Computed values

compound & space group & system & method & remark & energy of defect formation with the Fermi level at the gap centre [eV] \\
\hline
hafnium trisulfide & Cmcm, #63 & vacant hafnium site (Va_Hf), in the growth that favours it most & r²SCAN+rVV10 with HSE06 band edges & further charges may be stable & 2.79 \\
Hf2TeS6 & C2/m, #12 & tellurium-on-hafnium antisite defect (Te_Hf), in the growth that favours it most & r²SCAN+rVV10 with HSE06 band edges & further charges may be stable & 0.15 \\
YBS3O12 & C2/c, #15 & substitutional silicon on the boron site (Si_B), in the growth that favours it most & r²SCAN with HSE06 band edges & - & 2.40 \\
Cu2CdSiTe2Se2 & Fmm2 & interstitial H, in the growth that favours it most & r²SCAN+rVV10 with HSE06 band edges & - & 1.67 \\